First-principles data

Task: estimate the r²SCAN result for NaUS4 (R-3m).
Answer: unit cell volume (hexagonal axes, 18 atoms) 415.3 Å³ and volume per atom 23.07 Å³